Task: estimate the DFT (r2SCAN) result for tetragonal Ba2YbTaO6 (space group I4/m, #87).
Answer: energy above the convex hull 0.0 meV per atom, cohesive energy 6.49 eV per atom, D_calc 8.13 g/cm^3 and energy of formation including the spin-orbit interaction -3.394 eV per atom

Q: What does r2SCAN+rVV10 give for triclinic Sc(OH)Br2·5H2O (space group P-1, #2)?
A: The energy above the convex hull is 0.0 meV per atom, the cohesive energy is 3.85 eV per atom and the D_calc is 2.30 g/cm^3.

Task: estimate the r2SCAN+rVV10 result for orthorhombic Pd2S3 (space group Cmcm, #63).
Answer: energy above the convex hull 74 meV per atom, cohesive energy 3.94 eV per atom and D_calc 5.14 g/cm^3

Task: estimate the DFT (r2SCAN) result for tetragonal lanthanum orthoantimonate (LaSbO4) (space group I41/a, #88).
Answer: energy above the convex hull 52 meV per atom, cohesive energy 5.50 eV per atom, D_calc 6.25 g/cm^3 and energy of formation including the spin-orbit interaction -2.523 eV per atom

Task: estimate the r2SCAN+U result for rhombohedral Co10Ge3O16 (space group R-3m, #166).
Answer: energy above the convex hull 0.0 meV per atom and D_calc 5.94 g/cm^3

Q: What does DFT (r2SCAN) give for cubic Sr2HfSnO6 (space group Fm-3m, #225)?
A: The energy above the convex hull is 29 meV per atom, the cohesive energy is 6.08 eV per atom, the D_calc is 6.91 g/cm^3 and the energy of formation including the spin-orbit interaction is -3.046 eV per atom.

Q: What does r2SCAN+rVV10 give for tetragonal LiGa3I4 (space group I4/mmm, #139)?
A: The energy above the convex hull is 117 meV per atom, the cohesive energy is 2.59 eV per atom, the D_calc is 4.59 g/cm^3 and the energy of formation including the spin-orbit interaction is -0.514 eV per atom.

Q: What does r2SCAN+rVV10 give for triclinic C12H14Cl2N6O4 (space group P-1, #2)?
A: The energy above the convex hull is 366 meV per atom, the cohesive energy is 4.61 eV per atom and the D_calc is 1.64 g/cm^3.

Task: estimate the r2SCAN+rVV10 result for CsGd2Ag3Se5 (space group Cmcm).
Answer: energy above the convex hull 0.0 meV per atom, cohesive energy 4.25 eV per atom and D_calc 6.70 g/cm^3

Q: What does DFT (r2SCAN) give for monoclinic copper(II) fluoride (space group P21/c, #14)?
A: The energy above the convex hull is 0.0 meV per atom, the cohesive energy is 3.72 eV per atom and the D_calc is 4.90 g/cm^3.
When CuF2 (P21/c) is measured, the cohesive energy is 3.55 eV per atom (heats of formation) and the density is 4.85 g/cm³.

Task: estimate the DFT (r2SCAN) result for rhombohedral Sr3BiRhO6 (space group R-3c, #167).
Answer: energy above the convex hull 0.0 meV per atom, cohesive energy 4.96 eV per atom, D_calc 6.92 g/cm^3 and energy of formation including the spin-orbit interaction -2.183 eV per atom

Q: What does r2SCAN+rVV10 give for monoclinic C2H3N5O2 (space group P21/c, #14)?
A: The energy above the convex hull is 583 meV per atom, the cohesive energy is 4.30 eV per atom and the D_calc is 1.80 g/cm^3.

Task: estimate the r2SCAN+U result for alpha-lithium iron phosphate.
Answer: energy above the convex hull 65 meV per atom and D_calc 3.52 g/cm^3
In experiments on it, the density is 3.58 g/cm³ (triphylite, specific gravity).

Task: estimate the DFT (r2SCAN) result for trigonal Ra3Co2H12 (space group P-3m1, #164).
Answer: energy above the convex hull 0.0 meV per atom, cohesive energy 2.91 eV per atom, D_calc 5.83 g/cm^3 and energy of formation including the spin-orbit interaction -0.443 eV per atom

Task: estimate the r2SCAN+rVV10 result for orthorhombic RbNaCe2S4 (space group Imma, #74).
Answer: energy above the convex hull 43 meV per atom, cohesive energy 4.93 eV per atom and D_calc 3.92 g/cm^3

Task: estimate the r2SCAN+rVV10 result for monoclinic Al2SnOCl6 (space group P21/c, #14).
Answer: energy above the convex hull 12 meV per atom, cohesive energy 4.07 eV per atom, D_calc 2.58 g/cm^3 and energy of formation including the spin-orbit interaction -1.902 eV per atom